1. In0.5Al0.125Ga0.375As/In0.25Al0.75As0.8125Sb0.1875 interface (substrate: InP(001)): HSE06 + SOC conduction band lineup (In0.25Al0.75As0.8125Sb0.1875 measured from In0.5Al0.125Ga0.375As) 0.742 eV, valence band lineup (In0.5Al0.125Ga0.375As measured from In0.25Al0.75As0.8125Sb0.1875) 0.0852 eV, calculated energy gap of In0.5Al0.125Ga0.375As 0.825 eV, calculated energy gap of In0.25Al0.75As0.8125Sb0.1875 1.65 eV
2. Hf5Zn in P4/mmm, (110) surface, 4.4 Å film: r²SCAN+D3(BJ) E_surf 1.93 J/m^2
3. LiFe(SeO3)2 in I-42d: HSE06 calculated bandgap energy 3.88 eV
4. Cd0.1875Mg0.8125S0.6875Te0.3125/Hg0.375Zn0.0625Mg0.5625Se interface (substrate: Cd0.375Mg0.625Se(001)): HSE06 + SOC conduction band lineup (Hg0.375Zn0.0625Mg0.5625Se measured from Cd0.1875Mg0.8125S0.6875Te0.3125) -1.05 eV, valence band lineup (Cd0.1875Mg0.8125S0.6875Te0.3125 measured from Hg0.375Zn0.0625Mg0.5625Se) 0.198 eV, calculated energy gap of Cd0.1875Mg0.8125S0.6875Te0.3125 2.54 eV, calculated energy gap of Hg0.375Zn0.0625Mg0.5625Se 1.69 eV
5. zircon-type NdVO4: r2SCAN highest lattice vibrational frequency 956 cm⁻¹, highest LO phonon frequency at Γ 955 cm⁻¹, average phonon wavenumber 379 cm⁻¹, first-moment Debye temperature 727 K, widest phononic band gap 265 cm⁻¹, zero-point energy 70.4 meV atom⁻¹
6. Mg4IrAu3 in P4/mmm: r2SCAN ρλ along the worst axis 13.6 ×10⁻¹⁶ Ω m²
7. PuS2 in P4/nmm: r2SCAN density of states at the Fermi energy 0.34 per eV per atom
8. C14H20Cl2N4O4 in P-1: r²SCAN+rVV10 shifted to the HSE06 gap refractive index extrapolated to infinite wavelength 1.77, optical dielectric constant 3.12, index of refraction at 589 nm 1.83, Δn(λ → ∞) 0.495, birefringence value (Δn) at λ = 589 nm 0.616, Abbe number 13
9. CS2 in Cmce, external pressure of 1.5 GPa: rev-vdW-DF2 lowest Γ-point phonon frequency excluding acoustic modes (imaginary reported as negative) 56.51 cm⁻¹
10. TaW4 in I4/m: r2SCAN density of states at the Fermi level with spin-orbit coupling 0.34 per eV per atom, cohesion energy calculated with SO coupling 7.66 eV/atom
11. W4Cr9 in R-3m: r2SCAN mean Bader charge on tungsten atoms -0.16 e, mean Bader charge on chromium atoms 0.07 e
12. In6WO12 (0001) [R-3] covered by MgCl2 (0001) [P-3m1]: r²SCAN+rVV10 work of separation 0.285 J/m^2, shortest film–substrate distance 3.10 Å, interface dipole potential step ΔV -0.369 eV
13. SrCu6Ga4 in P-6m2: r2SCAN density of states at the Fermi energy 0.36 per eV per atom
14. Ge5SeS4 in C2/m, valence-band holes: r²SCAN + SOC (remark: The undoped crystal's own electrons and holes change the coefficient by 10 μV/K or more up to 10¹⁸ per cm³ at 300 K, up to 10¹⁹ at 600 K and up to 10¹⁹ at 900 K, and the second set's often at heavier doping and lower temperature too. Those values hang on the gap, and on giving electrons and holes the same relaxation time. r2SCAN usually makes a gap too narrow. HSE06 gives these bands a gap of 0.14 eV) Seebeck coefficient S at T = 300 K and doping concentration 1e+18 cm⁻³ 86 uV/K, Seebeck coefficient S at T = 300 K and doping concentration 1e+19 cm⁻³ 86 uV/K, Seebeck coefficient S at T = 300 K and doping concentration 1e+20 cm⁻³ 37 uV/K
15. MnInTiS3 in Cmcm: HSE06 calculated bandgap energy 0.59 eV
16. In4Sb3As in P-43m: r²SCAN+rVV10 mean αL (1000 K) 5.7 10⁻⁶/K, mean αL (1300 K) 5.7 10⁻⁶/K